HfPt2 (Fmmm)
functional: DFT-PBEsol
N(E) within ~0.4 eV of EF: 0.650 states/eV per atom

YRuGa3 (Pm-3m)
functional: DFT-r2SCAN
ρ: 7.62 g cm⁻³
energy above the convex hull of competing phases: 11 meV per atom
atomisation energy per atom: 4.42 eV atom⁻¹
density of states at the Fermi level: 0.34 per eV per atom

C9H5F3MoO3 (P1), at 4 gigapascals
functional: optB86b-vdW
remark: doubtful
effective mass of electrons: 7.49 m_e

HfO2/Hf3Y interface
functional: r²SCAN with HSE06 band edges
remark: a learned potential made the glass; doubtful
Schottky barrier Φp: 4.53 eV

stibivanite (VSb2O5) (C2/c)
functional: r²SCAN+U and HSE06
highest infrared-active longitudinal optical mode frequency: 1024 cm⁻¹

Ba2ZnSn (P21/m), (010) surface, 14.4 Å film
functional: DFT-HSE06
conduction band minimum below the vacuum level: 2.47 eV

RbSrSbCl6 (P312)
functional: DFT-HSE06
remark: without LO-TO splitting
highest phonon wavenumber at q = 0 (without LO–TO splitting): 244 cm⁻¹

Cu2CdSnTe4 (I-42m), electron self-trapping
functional: r²SCAN+rVV10
remark: no self-trapped carrier was found
self-trapping energy: 0.00 eV

Pt2CoPdNi4Si4 (Amm2), +1% biaxial strain in (001), no Poisson relaxation
functional: DFT-r2SCAN
mean nearest-neighbour distance: 2.299 Å
minimum first-shell distance around Pt: 2.343 Å
longest Pt bond length in the first coordination shell: 3.002 Å

HgCdF5 (C2/c)
functional: DFT-r2SCAN
NN Hg–F separation: 2.05 Å
NN Cd–F separation: 2.15 Å

Sb2Te2S (R-3m), F at the S position (FS), Δμ at the growth limit of lowest defect ΔHf
functional: r²SCAN+rVV10 with HSE06 band edges
formation energy E_f of the defect with charge +1 for a Fermi level at the top of the valence band: 0.55 eV
formation energy E_f of the defect with charge 0 for a Fermi level at the top of the valence band: 1.00 eV
formation energy E_f of the defect with charge -1 for a Fermi level at the top of the valence band: 1.64 eV

Rb3Na2AgF9 (C2/m)
functional: DFT-r2SCAN
Js: 0.048 T
spin polarisation at the Fermi level: 99 %